SnPd5Si (P4/mmm); r2SCAN+SOC; formation energy from the elements -0.61 eV per atom
AlGaCr4C2 (P-6m2); r2SCAN; zz component of the Ga electric-field-gradient tensor in its principal axis system -12.5 ×10²¹ V/m²; η_Q(Ga) 0.07; magnitude of e²qQ/h at the Ga site 51.6 MHz; highest nuclear quadrupole resonance frequency of gallium 25.8 MHz; zz component of the Al electric-field-gradient tensor in its principal axis system -3.38 ×10²¹ V/m²; η_Q(Al) 0.03
LaMgPd2In4 (Amm2); r2SCAN; R(450 nm) 56 %; R(550 nm) 58 %; R(633 nm) 59 %; R(650 nm) 59 %
C18H18N2S2 (Cc); r2SCAN+rVV10; effective mass of electrons along the crystallographic b axis 2.0 m_e; electron m* (∥ c) 2.4 m_e